Simulation summary

r2SCAN meta-GGA run on ScZrCu2 (Cmcm) finished: average partial charge on scandium by Bader partitioning = 1.44 e, average partial charge on zirconium by Bader partitioning = 1.28 e, average partial charge on copper by Bader partitioning = -1.36 e
r²SCAN+U run on Rb2CdPu3O12 (P-1) finished: average partial charge on rubidium by Bader partitioning = 0.93 e, average partial charge on cadmium by Bader partitioning = 1.44 e, average partial charge on plutonium by Bader partitioning = 2.77 e, average partial charge on oxygen by Bader partitioning = -0.97 e
r2SCAN meta-GGA run on CaY4Ag5 (P4/mmm) finished: average partial charge on calcium by Bader partitioning = 1.33 e, average partial charge on yttrium by Bader partitioning = 1.60 e, average partial charge on silver by Bader partitioning = -1.54 e
r2SCAN meta-GGA run on TaZrGe2Sb2 (P4mm) finished: average partial charge on zirconium by Bader partitioning = 1.44 e, average partial charge on tantalum by Bader partitioning = 1.06 e, average partial charge on germanium by Bader partitioning = -0.55 e, average partial charge on antimony by Bader partitioning = -0.70 e
r²SCAN+rVV10 run on LiAl(NH2)4 (lithium aluminum amide) (P2_1/c) finished: average partial charge on lithium by Bader partitioning = 0.89 e, average partial charge on aluminum by Bader partitioning = 2.50 e, average partial charge on nitrogen by Bader partitioning = -1.55 e, average partial charge on hydrogen by Bader partitioning = 0.35 e
r²SCAN+rVV10 run on CeCaTl2Se4 (P2/m) finished: average partial charge on thallium by Bader partitioning = 0.56 e, average partial charge on calcium by Bader partitioning = 1.49 e, average partial charge on cerium by Bader partitioning = 1.83 e, average partial charge on selenium by Bader partitioning = -1.11 e
r2SCAN meta-GGA run on Rh2RuCr (Pmm2) finished: average partial charge on chromium by Bader partitioning = 0.89 e, average partial charge on ruthenium by Bader partitioning = -0.02 e, average partial charge on rhodium by Bader partitioning = -0.43 e
r²SCAN+U run on KFe(CO3)2 (R-3) finished: average partial charge on potassium by Bader partitioning = 0.89 e, average partial charge on iron by Bader partitioning = 2.04 e, average partial charge on carbon by Bader partitioning = 2.39 e, average partial charge on oxygen by Bader partitioning = -1.28 e
r²SCAN+rVV10 run on LaNiBi2 (P4/nmm) finished: average partial charge on lanthanum by Bader partitioning = 1.46 e, average partial charge on nickel by Bader partitioning = -0.36 e, average partial charge on bismuth by Bader partitioning = -0.55 e
r2SCAN meta-GGA run on Ga6Pt5Ca3 (Pmmn) finished: average partial charge on calcium by Bader partitioning = 1.41 e, average partial charge on platinum by Bader partitioning = -1.35 e, average partial charge on gallium by Bader partitioning = 0.42 e
r2SCAN meta-GGA run on YPd2GeSi (P4/nmm) finished: average partial charge on yttrium by Bader partitioning = 1.79 e, average partial charge on palladium by Bader partitioning = -1.01 e, average partial charge on germanium by Bader partitioning = -0.03 e, average partial charge on silicon by Bader partitioning = 0.24 e
r2SCAN meta-GGA run on Ti7Zr5O24 (Pc) finished: average partial charge on zirconium by Bader partitioning = 2.71 e, average partial charge on titanium by Bader partitioning = 2.36 e, average partial charge on oxygen by Bader partitioning = -1.25 e
r²SCAN+U run on Ni3O5B (P2/m) finished: average partial charge on nickel by Bader partitioning = 1.39 e, average partial charge on boron by Bader partitioning = 2.41 e, average partial charge on oxygen by Bader partitioning = -1.32 e
r2SCAN meta-GGA run on Pb2PtRb (Cmcm) finished: average partial charge on rubidium by Bader partitioning = 0.74 e, average partial charge on platinum by Bader partitioning = -1.01 e, average partial charge on lead by Bader partitioning = 0.14 e
r2SCAN meta-GGA run on PdRh2 (P-3m1) finished: average partial charge on rhodium by Bader partitioning = 0.03 e, average partial charge on palladium by Bader partitioning = -0.06 e
r2SCAN meta-GGA run on OsErB4 (Pbam) finished: average partial charge on erbium by Bader partitioning = 1.75 e, average partial charge on osmium by Bader partitioning = -0.08 e, average partial charge on boron by Bader partitioning = -0.42 e
r2SCAN meta-GGA run on BaPd2Si2 (Cmcm) finished: average partial charge on barium by Bader partitioning = 1.34 e, average partial charge on palladium by Bader partitioning = -0.83 e, average partial charge on silicon by Bader partitioning = 0.16 e
r²SCAN+rVV10 run on Cu2AgAsTe4 (I-42m) finished: average partial charge on silver by Bader partitioning = 0.11 e, average partial charge on copper by Bader partitioning = 0.20 e, average partial charge on arsenic by Bader partitioning = 0.03 e, average partial charge on tellurium by Bader partitioning = -0.14 e
r2SCAN meta-GGA run on distorted perovskite strontium hafnium sulfide finished: average partial charge on strontium by Bader partitioning = 1.57 e, average partial charge on hafnium by Bader partitioning = 2.27 e, average partial charge on sulfur by Bader partitioning = -1.28 e
r2SCAN meta-GGA run on LiBa2Cu3O6 (Fmmm) finished: average partial charge on lithium by Bader partitioning = 0.91 e, average partial charge on barium by Bader partitioning = 1.60 e, average partial charge on copper by Bader partitioning = 1.02 e, average partial charge on oxygen by Bader partitioning = -1.19 e
r2SCAN meta-GGA run on Au3Sr2P (Pmm2) finished: average partial charge on strontium by Bader partitioning = 1.48 e, average partial charge on gold by Bader partitioning = -0.74 e, average partial charge on phosphorus by Bader partitioning = -0.73 e
r2SCAN meta-GGA run on NbZrB4 (P6/mmm) finished: average partial charge on zirconium by Bader partitioning = 1.61 e, average partial charge on niobium by Bader partitioning = 1.44 e, average partial charge on boron by Bader partitioning = -0.76 e
r²SCAN+rVV10 run on C7H13CoN12 (P-1) finished: average partial charge on cobalt by Bader partitioning = 1.32 e, average partial charge on carbon by Bader partitioning = 0.23 e, average partial charge on nitrogen by Bader partitioning = -0.45 e, average partial charge on hydrogen by Bader partitioning = 0.19 e
r²SCAN+rVV10 run on C14H12N2O3 (P-1) finished: average partial charge on carbon by Bader partitioning = 0.34 e, average partial charge on hydrogen by Bader partitioning = 0.12 e, average partial charge on oxygen by Bader partitioning = -1.20 e, average partial charge on nitrogen by Bader partitioning = -1.32 e